DFT results

CuMo6Pt [Pm-3] was studied in EAM (force field), where its cell volume (8 atoms) equals 125.8 Å³.
AsFe2O5 [P2/c] was studied in r²SCAN+U, where its conventional cell volume equals 386.9 Å³, its number of formula units Z equals 4 and its volume per atom equals 12.09 Å³.
BaNiP2Rh [I-4m2] was studied in PBEsol, where its cell volume V equals 185.0 Å³ and its number of formula units Z equals 2.
Within PBEsol, AgF4La [P4/mmm] is found to have a volume of the conventional unit cell (Z = 1) of 93.50 Å³.
Within vdW-DF, B4Mo3 [Immm] is found to have a unit cell volume (14 atoms) of 139.7 Å³.
Within r2SCAN, CoRh3 [Pm-3m] is found to have a conventional cell volume of 53.12 Å³ and a number of atoms in the cell of 4.
Within SCAN+rVV10, AgF6InRb [C2] is found to have a unit cell volume of 335.0 Å³ and a number of atoms in the cell of 18.
Within r2SCAN, AlN2Sc3 [P6_3/mmc] is found to have a cell volume V of 174.4 Å³ and a number of atoms in the cell of 12.
Within r2SCAN, Ag6Al6Ti [Immm] is found to have a unit cell volume of 444.5 Å³, a number of atoms in the cell of 26 and a volume per atom of 17.10 Å³.
Cd7HgS7Se [R3m] was studied in Stillinger-Weber (force field), where its unit-cell volume (hexagonal axes) equals 1211 Å³ and its number of formula units Z equals 3.
Au2Tm [I4/mmm] was studied in PBE, where its unit cell volume (Z = 2) equals 123.2 Å³.
Within r²SCAN+rVV10, Cs2Ce2USe6 [C2/m] is found to have a unit-cell volume (Z = 2) of 814.4 Å³ and a volume per atom of 37.02 Å³.
Within PBEsol, AsSeTlZn [R3m] is found to have a conventional cell volume (hexagonal axes) of 317.6 Å³ and a number of formula units Z of 3.
H2NiO2 [P-3m1] was studied in rVV10, where its unit cell volume equals 39.21 Å³, its number of formula units Z equals 1 and its volume per atom equals 7.843 Å³.
Ru5Si4Ti [P4/mmm] was studied in r2SCAN, where its unit cell volume equals 127.6 Å³ and its number of formula units Z equals 1.
Ni3PtSi4 [R3] was studied in PET-OMAD-S (machine-learned potential), where its volume of the unit cell (hexagonal axes, 24 atoms) equals 288.7 Å³.
Ru4AlGaO8 [F-43m] was studied in PBEsol, where its cell volume equals 591.2 Å³ and its number of formula units Z equals 4.
AlTe [Fm-3m] was studied in HSE06, where its cell volume V equals 195.6 Å³, its number of atoms in the cell equals 8 and its volume per atom equals 24.45 Å³.
BaO2 [Immm] was studied in HISS, where its volume of the conventional unit cell (Z = 2) equals 108.6 Å³.
S4SiSn [P-4m2] was studied in PET-MAD-S 1.6+D3(BJ) (machine-learned potential), where its cell volume equals 139.6 Å³ and its number of atoms in the cell equals 6.
Within PBE, NaHf2N3 [Cmc21] is found to have a unit cell volume of 387.6 Å³, a number of atoms in the cell of 24 and a volume per atom of 16.15 Å³.
Within PBEsol, KRbZrF6 [P-3m1] is found to have a unit cell volume of 297.2 Å³, a number of atoms in the cell of 18 and a volume per atom of 16.51 Å³.
Within PBE, mitrofanovite Pt3Te4 is found to have a volume of the unit cell (hexagonal axes, 21 atoms) of 517.5 Å³ and a volume per atom of 24.64 Å³.
As2Ga5P3 [C2] was studied in MACE-MPA-0 (machine-learned potential), where its unit cell volume equals 438.3 Å³ and its number of atoms in the cell equals 20.